According to r²SCAN+U, BaMg<sub>30</sub>CoO<sub>32</sub> (P4/mmm, #123) has a spin splitting between the valence band edges of 0.50 eV and an energy of the other spin channel's band edge above the conduction band minimum of 0.62 eV.

At the DFT-r2SCAN level, Sc4OsCl4 (C2/c) shows a ΔH<sub>f</sub> of -1.7 eV/atom.